## orthorhombic AlSnInSc in Pmmm
r2SCAN results
heat of formation: -0.32 eV per atom

## In0.75V0.25N in P63mc, random alloy
r2SCAN results
heat of formation: -0.25 eV per atom

## monoclinic Mo₃Cu₂YbO₁₂ in P2₁/m
r2SCAN+U results
heat of formation: -1.97 eV per atom

## trigonal SnTmTlBr₆ in P312
r2SCAN+rVV10 results
heat of formation: -1.41 eV per atom

## hexagonal Ga₅Ba₅Ge in P6̄m2
PBEsol results
heat of formation: -0.49 eV per atom

## orthorhombic Ga₈Pd₃Ca₃ in Immm
r2SCAN results
heat of formation: -0.66 eV per atom

## tetragonal IrNiSc₂ in P4/mmm
r2SCAN results
heat of formation: -0.80 eV per atom

## tetragonal ZnCoTa₂ in P4/mmm
PET-OMat-S (machine-learned potential) results
heat of formation: -0.04 eV per atom

## Ba3PdO4 in I4/mmm
HSE06 results
heat of formation: -2.09 eV per atom

## monoclinic Sn₃TaTi₆ in P2₁/m
r2SCAN results
heat of formation: -0.28 eV per atom

## orthorhombic MnCa₂O₃ in Immm
r2SCAN+rVV10 results
heat of formation: -2.81 eV per atom

## trigonal Al₂Ag₇ in P3̄m1
r2SCAN results
heat of formation: -0.01 eV per atom

## monoclinic Ge₂SSe₃ in Pm
r2SCAN+rVV10 results
heat of formation: -0.21 eV per atom

## cubic Pt₆Ti₂B in Fm3̄m
PBEsol results
heat of formation: -0.59 eV per atom

## orthorhombic Au₂BaGeTe₄ in I222
r2SCAN+rVV10 results
heat of formation: -0.56 eV per atom

## rhombohedral CdK₄SbP in R3m
r2SCAN results
heat of formation: -0.51 eV per atom